DFT-r2SCAN predicts that Ni$_2$SnP [Pnma] has an elastic constant (C44) of 95.0 GPa, an elastic constant (C55) of 75.4 GPa and an elastic constant (C66) of 67.0 GPa. DFT-r2SCAN predicts that Sr2ZnMoN4 [Pmmn] (remark: elastically unstable) has an elastic constant (C11) of 186 GPa, an elastic constant (C12) of 47.0 GPa, an elastic constant (C13) of 56.3 GPa, an elastic constant (C22) of 182 GPa, an elastic constant (C23) of 78.0 GPa and an elastic constant (C33) of 191 GPa. r²SCAN+rVV10 and r²SCAN gives K$_2$Se$_3$ (potassium triselenide) [Cmc2$_1$] an elastic constant (C11) of 44.9 GPa, an elastic constant (C12) of 14.7 GPa, an elastic constant (C13) of 10.8 GPa, an elastic constant (C22) of 30.5 GPa, an elastic constant (C23) of 12.0 GPa and an elastic constant (C33) of 32.3 GPa. r²SCAN+rVV10 gives BaAg$_2$Te$_2$ [P$\bar{1}$] an elastic constant (C44) of 15.0 GPa, an elastic constant (C55) of 26.3 GPa, an elastic constant (C66) of 9.6 GPa, an elastic constant (C14) of -2.0 GPa, an elastic constant (C15) of 6.7 GPa and an elastic constant (C16) of 3.9 GPa. DFT-r2SCAN gives ScZr$_7$ [Immm] an elastic constant (C11) of 186 GPa, an elastic constant (C12) of 44.4 GPa, an elastic constant (C13) of 30.9 GPa, an elastic constant (C22) of 156 GPa, an elastic constant (C23) of 57.9 GPa and an elastic constant (C33) of 155 GPa. DFT-r2SCAN predicts that MnCo [Imma] has an elastic constant (C44) of 48.0 GPa, an elastic constant (C55) of 114 GPa and an elastic constant (C66) of 114 GPa. r²SCAN+rVV10 predicts that C30H22N8O2 [P-1] has an elastic constant (C24) of 5.0 GPa, an elastic constant (C25) of 3.1 GPa, an elastic constant (C26) of 4.6 GPa, an elastic constant (C34) of 9.1 GPa, an elastic constant (C35) of -0.7 GPa and an elastic constant (C36) of 2.4 GPa. DFT-r2SCAN predicts that Ba$_3$YIrO$_6$ [R$\bar{3}$c] has an elastic constant (C11) of 172 GPa, an elastic constant (C12) of 78.3 GPa, an elastic constant (C13) of 66.6 GPa, an elastic constant (C33) of 235 GPa, an elastic constant (C44) of 52.7 GPa and an elastic constant (C14) of 6.3 GPa. DFT-r2SCAN predicts that YScO3 [Ibca] has an elastic constant (C11) of 238 GPa, an elastic constant (C12) of 119 GPa, an elastic constant (C13) of 117 GPa, an elastic constant (C22) of 250 GPa, an elastic constant (C23) of 119 GPa and an elastic constant (C33) of 256 GPa. DFT-r2SCAN predicts that CaYAu4Zn2 [P4/mmm] (remark: elastically unstable) has an elastic constant (C11) of 73.2 GPa, an elastic constant (C12) of 105 GPa, an elastic constant (C13) of 77.7 GPa, an elastic constant (C33) of 99.6 GPa, an elastic constant (C44) of -16.6 GPa and an elastic constant (C66) of 11.1 GPa. DFT-r2SCAN gives Sr2RhPt3Zn4 [P-4m2] an elastic constant (C11) of 137 GPa, an elastic constant (C12) of 59.0 GPa, an elastic constant (C13) of 93.8 GPa, an elastic constant (C33) of 137 GPa, an elastic constant (C44) of 34.9 GPa and an elastic constant (C66) of 31.6 GPa. DFT-r2SCAN predicts that Mg$_{14}$ZrSn [Amm2] has an elastic constant (C11) of 83.7 GPa, an elastic constant (C12) of 22.7 GPa, an elastic constant (C13) of 24.8 GPa, an elastic constant (C22) of 93.2 GPa, an elastic constant (C23) of 29.3 GPa and an elastic constant (C33) of 82.5 GPa.